* orthorhombic Ga₉Ge₂BiAs₆ (Imm2, No. 44): r2SCAN total spin moment 0.00 μB per formula unit
* CsNbI3 (P-6m2): r²SCAN+rVV10 total spin moment 0.00 μB per formula unit
* Ca2MnIr4Si3 (P-4m2): r2SCAN total spin moment 0.00 μB per formula unit
* hexagonal Ti₆Nb₂Se (P6̄2m, No. 189): r²SCAN+rVV10 total spin moment 0.00 μB per formula unit
* MnWO3(SeO4) (P21/c): r²SCAN+U+rVV10 total spin moment 0.00 μB per formula unit
* trigonal Sr₃NbFe₂S₉ (P3̄m1, No. 164): OFR2 (remark: another spin order may be lower) total spin moment 7.10 μB per formula unit
* LaRuSiH (P4/nmm): r2SCAN total spin moment 0.00 μB per formula unit
* tetragonal VO₂ (P4/nmm, No. 129): r2SCAN total spin moment 0.00 μB per formula unit
* monoclinic Li₄MnAlO₆ (C2, No. 5): r²SCAN+U total spin moment 2.00 μB per formula unit
* orthorhombic MoNiAs (Pnma, No. 62): r2SCAN total spin moment 0.83 μB per formula unit
* orthorhombic Ag₃Cd₂ (Fdd2, No. 43): r2SCAN total spin moment 0.00 μB per formula unit
* Cs2CuF4 (Cmce): r2SCAN total spin moment 1.00 μB per formula unit
* TbHg (Pm-3m): PBEsol+SOC (remark: other calculations of this phase find no net moment) total spin moment 5.81 μB per formula unit
* monoclinic BiZnO₂Cl (P2₁/m, No. 11): r2SCAN total spin moment 0.00 μB per formula unit
* orthorhombic BiVAs₂Br₂ (Pmm2, No. 25): LDA total spin moment 0.03 μB per formula unit
* Fe7InN2 (P4/mmm): N12-SX (remark: another spin order may be lower) total spin moment 13.81 μB per formula unit
* trigonal CoNiAl (P3m1, No. 156): HSE06 (remark: doubtful: the cell isn't fully relaxed; another spin order may be lower) total spin moment 2.59 μB per formula unit
* orthorhombic LaNi₄Pt (Cmmm, No. 65): r2SCAN total spin moment 1.7 μB per formula unit
* L12 Fe₃Pd (Pm3̄m, No. 221): vdW-DF-cx total spin moment 8.33 μB per formula unit
* trigonal Zr₃Ti₃CN₂ (P31m, No. 157): r2SCAN (remark: another spin order may be lower) total spin moment 1.81 μB per formula unit
* Sn3Mn3Se2Te4 (P3m1): vdW-DF (remark: another spin order may be lower) total spin moment 14.02 μB per formula unit
* cubic Ti₄Fe₃CoSb₄ (P4̄3m, No. 215): r2SCAN total spin moment 2.98 μB per formula unit
* cubic TaWFe₄ (F4̄3m, No. 216): r2SCAN total spin moment 9.59 μB per formula unit
* rhombohedral Co₂Ag₂Cu (R3m, No. 160): r2SCAN (remark: another spin order may be lower) total spin moment 3.78 μB per formula unit